Calculated properties

AgNpBr4 (P2/m) / DFT-HSE06 / computed VBM–CBM gap: 2.97 eV
La2CuZnAs2O2 (P-4m2), at 300 K / DFT-r2SCAN (remark: metallic, and in good metals electrons carry most of the heat; the lattice part leaves out scattering by electrons, so may be too high) / lattice thermal conductivity (κl) along [100]: 6.4 W/m-K / b-axis lattice thermal conductivity: 6.4 W/m-K / κL along c: 1.8 W/m-K
Au4I3Cl (Cmm2) / r2SCAN+rVV10 / distance to the convex hull: 15 meV per atom / cohesive energy Ec: 2.71 eV per atom / ρ_calc: 8.32 g/cc / formation energy with SOC: -0.061 eV per atom
Ni3P (I-4), (110) surface, no spin / DFT-r2SCAN / surface energy per unit area: 1.44 J/m2
K2CoF4 (C2/m), XPS Co 2p3/2 signal / r2SCAN+U / EB referred to the valence-band maximum (VBM): 780.74 eV
Lu6CoBr10 (P-1) / r2SCAN+rVV10 / μ_0M_s: 0.024 T
CNCl (Pmmn) / HSE06+D3 / computed Eg^dir: 7.39 eV / ρ_calc: 1.66 g/cc / formation energy with respect to competing phases: 486 meV per atom
hexagonal BeO(0001)A/rhombohedral MnTiO3(0001) stack, fit 2 / r2SCAN+rVV10 / ideal work of separation: 2.87 J/m2 / minimum interfacial distance: 1.77 Å / dipole-induced potential shift at the interface: 1.06 eV
HfNbZn2 (P4/mmm) / DFT-r2SCAN / mean Bader basin volume V_Bader of Hf: 15.1 Å^3 / mean Bader basin volume V_Bader of Nb: 17.8 Å^3 / mean Bader basin volume V_Bader of Zn: 17.0 Å^3
TlCeCuS3 (Cmcm) / DFT-r2SCAN / Cu–S nearest-neighbor distance: 2.29 Å / Ce–S nearest-neighbor distance: 2.73 Å / Tl–S nearest-neighbor distance: 3.27 Å
Bi4Sb2Se3Te6 (P3m1), neutral antimony antisite on the bismuth site (SbBi) (site 2 of 4), 45-atom cell / DD-RSH-CAM / computed width of the largest electronic gap close to EF: 0.487 eV / computed energy gap between occupied and unoccupied states: 0.487 eV
InSnSb (P63mc) / r2SCAN+rVV10 (remark: metallic, and in good metals electrons carry most of the heat) / B/G: 1.75 / speed of longitudinal sound waves: 3.23 km s⁻¹ / vt: 1.84 km s⁻¹ / Debye sound velocity vD: 2.04 km s⁻¹ / Debye temperature θD: 198 K / κph,min: 0.41 W/m-K
Ca4Ag3Bi8 (P-4m2), neutral Bi-on-Ag antisite (site 2 of 3), 30-atom cell / DFT-PBEsol / average DOS within approximately ±0.4 eV of the Fermi level: 0.537 states/eV per atom
Sc2OsGa (P4/mmm) / DFT-r2SCAN / mean Bader basin volume V_Bader of Sc: 10.5 Å^3 / mean Bader basin volume V_Bader of Os: 25.9 Å^3 / mean Bader basin volume V_Bader of Ga: 23.4 Å^3
Ga8Se5S3 (P3m1), +2% biaxial strain in the (0001) plane / r2SCAN+D3(BJ) / unit-cell edge length a: 3.763 Å / c-axis lattice parameter: 31.31 Å / ρ_calc: 4.536 g/cc / mean distance to the closest neighbouring atom: 2.423 Å / shortest S nearest-neighbour distance: 2.383 Å / maximum first-shell bond length around sulfur: 2.385 Å
La2Au3Al4Sn (P-4m2) / DFT-r2SCAN / enthalpy of formation: -0.77 eV per atom
CaSi2 (P4332) / DFT-r2SCAN / plasma energy ħω_p: 1.73 eV / square root of the mean-square Fermi velocity: 2.95 ×10⁵ m/s / ρλ: 56.4 ×10⁻¹⁶ Ω m²
BiPaS4 (P2/m) / DFT-HSE06 / computed VBM–CBM gap: 2.42 eV
PaOSeCl (R3m) / r2SCAN+rVV10 / enthalpy of formation: -2.57 eV per atom
YZr3Zn8 (P3m1) / DFT-r2SCAN / plasma energy ħω_p: 3.12 eV / square root of the mean-square Fermi velocity: 3.52 ×10⁵ m/s / ρλ: 19.7 ×10⁻¹⁶ Ω m² / minimum plasma energy ħω_p: 2.83 eV / ħω_p (max): 3.25 eV / product of bulk resistivity and mean free path (ρ0λ) along the optimal axis: 18.8 ×10⁻¹⁶ Ω m²
RbAgGa2Br8 (P-3) / r2SCAN+rVV10 / Rb 4p PDOS per atom integrated over occupied states: 6.0 / occupied Rb 4p band center relative to the valence band maximum: -9.90 eV / Ag 4d PDOS per atom integrated over occupied states: 9.9 / occupied Ag 4d band center relative to the valence band maximum: -1.90 eV / Ga 4s PDOS per atom integrated over occupied states: 1.0 / occupied Ga 4s band center relative to the valence band maximum: -7.62 eV
CuC4N2H4Cl2 (C2/m) / r2SCAN+D3(BJ) / lowest optical phonon frequency at Γ (imaginary shown as negative): 90.90 cm-1
ScCo3B (Pm-3m) / DFT-r2SCAN / free-carrier plasma energy without interband screening: 2.05 eV / lowest volume plasmon energy Ep: 16.33 eV / percentage of solar radiation absorbed by an opaque slab: 46 % / visible transmittance T_vis at a film thickness of 10 nm: 20 % / average interband ε₂ between 800 and 2500 nm: 29
cubic LaNi2(111)/hexagonal Ti3Al(0001) stack / r2SCAN+rVV10 / ideal work of separation: 2.86 J/m2 / minimum interfacial distance: 2.63 Å / ΔΦ (film relative to the substrate): -0.963 eV
Sr2CaIr (Pnma) / DFT-PBEsol (remark: without LO-TO splitting) / highest Γ-point phonon frequency: 208 cm-1
CaNb4O6 (P4/mmm) / DFT-r2SCAN / reflectance (λ = 450 nm): 31 % / reflectance (λ = 550 nm): 46 % / reflectance (λ = 633 nm): 41 % / reflectance (λ = 650 nm): 40 %
In0.1875Al0.25Ga0.5625As/GaP0.125As0.875 heterostructure, (001) orientation, at the in-plane lattice constant of GaAs / HSE06+SOC / band offset CBM(second layer) − CBM(first layer): 0.000495 eV / band offset VBM(first layer) − VBM(second layer): -0.0288 eV / computed energy gap of the first layer: 1.43 eV / computed energy gap of the second layer: 1.40 eV
TlCd(NO2)3 (R3) / DFT-r2SCAN / elastic constant C11: 55.3 GPa / elastic constant C12: 27.8 GPa / elastic constant C13: 29.0 GPa / elastic constant C33: 49.1 GPa / elastic constant C44: 19.3 GPa / elastic constant C14: 5.5 GPa
KTl2NiBr6 (P21/c) / r2SCAN+U+rVV10 / occupied Ni 3d band center relative to the Fermi level: -3.85 eV / Br 4p PDOS per atom integrated over occupied states: 5.4 / occupied Br 4p band center relative to the Fermi level: -1.94 eV
Cu3Zn2Ga (P2/c) / DFT-r2SCAN / square root of the Fermi-surface average of v_F²: 11.43 10⁵ m/s / plasma frequency ωp along a: 8.09 eV / plasma energy along the b direction: 7.99 eV / Drude plasma frequency for E ∥ c: 8.29 eV
Fe6NiGe6 (Immm) / DFT-r2SCAN / enthalpy of formation: 0.03 eV per atom
PbCN2 (Pnma) / r2SCAN+rVV10 / shear modulus G: 14.9 GPa / modulus of elasticity: 39.9 GPa / Poisson's ratio (μ): 0.34 / ρ_calc: 6.61 g/cc / bulk modulus: 38.3 GPa / universal anisotropy factor AU: 0.66; vs expt.: density 6.6 g/cm³ (293 K)